Computed values

According to DFT-PBE, trigonal AgInPCl (P3m1, #156) has a cell volume V (4 atoms) of 108.8 Å³ and a volume per atom of 27.20 Å³.
According to DFT-PBEsol, TiRhP (F-43m) has a cell volume V of 184.4 Å³ and a number of atoms in the cell of 12.
At the r2SCAN+SOC level, tetragonal TaZn (P4/mmm, #123) shows a cell volume V of 31.49 Å³, a number of atoms in the cell of 2 and a volume per atom of 15.74 Å³.
At the DFT-PBE level, monoclinic TiNb<sub>2</sub>TaC<sub>4</sub> (P2/m, #10) shows a cell volume V (8 atoms) of 87.88 Å³ and a volume per atom of 10.98 Å³.
According to HISS, orthorhombic Hf<sub>5</sub>ZrP<sub>2</sub>As<sub>2</sub> (Amm2, #38) has a cell volume V of 387.0 Å³, a number of formula units Z of 2 and a volume per atom of 19.35 Å³.
At the PET-OMAD-S (machine-learned potential) level, hexagonal CdAs (P6<sub>3</sub>/mmc, #194) shows a cell volume V (Z = 2) of 88.29 Å³.
At the HSE06+D3(BJ) level, triclinic C<sub>22</sub>H<sub>25</sub>Br<sub>2</sub>NO<sub>2</sub>S<sub>2</sub>Ge (P-1, #2) shows a cell volume V of 1224 Å³ and a number of formula units Z of 2.
According to PET-OMat-S (machine-learned potential), Cu7S5SeTe (R3m) has a cell volume V (hexagonal axes, 42 atoms) of 797.2 Å³.
At the PET-OMAD-S (machine-learned potential) level, TiHf2B6 (P6/mmm) shows a cell volume V (Z = 1) of 83.95 Å³.
According to PET-OMat-S (machine-learned potential), cubic calcium hexaboride (CaB<sub>6</sub>) (Pm-3m, #221) has a cell volume V (Z = 1) of 71.23 Å³.
At the DFT-PBEsol level, monoclinic Ga<sub>3</sub>AlSb<sub>4</sub> (Pm, #6) shows a cell volume V of 229.9 Å³, a number of formula units Z of 1 and a volume per atom of 28.74 Å³.
At the DFT (r2SCAN) level, AgRhSe2 (C2/m) shows a cell volume V of 332.5 Å³ and a number of atoms in the cell of 16.